Simulation summary

We ran r²SCAN on Ni<sub>6</sub>NbSc (Pmm2) and found that its volume of the conventional unit cell (8 atoms) is 98.08 Å³ and its volume per atom is 12.26 Å³. We ran r²SCAN on GaNb (Cmcm) and found that its volume of the conventional unit cell is 131.8 Å³ and its number of atoms in the cell is 8. When KRbCs<sub>4</sub>As<sub>2</sub> (P-6m2) is calculated with GGA-PBEsol, the volume of the conventional unit cell is 347.9 Å³, the number of atoms in the cell is 8 and the volume per atom is 43.48 Å³. We ran MACE-MPA-0 (machine-learned potential) on NbTaSc<sub>2</sub>Sr<sub>4</sub>O<sub>12</sub> (I4/mmm) and found that its volume of the conventional unit cell is 550.8 Å³ and its number of formula units Z is 2.